| Formula | Space group | Functional | Effective density of valence states at 300 K [per cm³] | Distance to the next valence band of its spin [eV] | Distance to the valence top of the other spin [eV] |
|---|---|---|---|---|---|
| (NH$_4$)$_2$CdNi(SCN)$_6$ | P2$_1$/c, no. 14 | r2SCAN+rVV10 | 6.4e+19 | 0.00 | 0.13 |